PET-OMat-S (machine-learned potential) gives Sn3P2S3 (P-62m) a unit cell volume of 177.0 Å³, a number of formula units Z of 1 and a volume per atom of 22.13 Å³.
MACE-MPA-0 (machine-learned potential) gives Ag₂NiSn (#225) a unit cell volume (Z = 4) of 275.6 Å³ and a volume per atom of 17.23 Å³.
GGA-PBEsol predicts that NbAg5Zn4 (P4/mmm) has a unit cell volume of 155.1 Å³, a number of formula units Z of 1 and a volume per atom of 15.51 Å³.
HSE gives YGG (Y₃Ga₅O₁₂) a unit cell volume of 1850 Å³ and a number of formula units Z of 8.
r²SCAN predicts that Zr₂Nb₃Cd₅ (#38) has a unit cell volume of 411.8 Å³ and a number of atoms in the cell of 20.
HSE predicts that Sc₂ZrPt₃ (#71) has a unit cell volume of 224.8 Å³ and a number of atoms in the cell of 12.
r²SCAN gives NiF₃ (#148) a unit cell volume (hexagonal axes, 24 atoms) of 255.1 Å³ and a volume per atom of 10.63 Å³.
HSE gives Cu₂Si (#71) a unit cell volume of 74.04 Å³ and a number of atoms in the cell of 6.
PBEsol+D3 predicts that MgGeN₂ (#166) has a unit cell volume (hexagonal axes, Z = 3) of 114.1 Å³.
PET-OMat-S (machine-learned potential) gives SrPt₂GaGe (#129) a unit cell volume of 201.6 Å³, a number of formula units Z of 2 and a volume per atom of 20.16 Å³.
r²SCAN gives Sr₃CaTa₂O₉ (#14) a unit cell volume (60 atoms) of 823.8 Å³ and a volume per atom of 13.73 Å³.
DFT-LDA gives TiNbC2 (P4/mmm) a unit cell volume of 41.22 Å³ and a number of atoms in the cell of 4.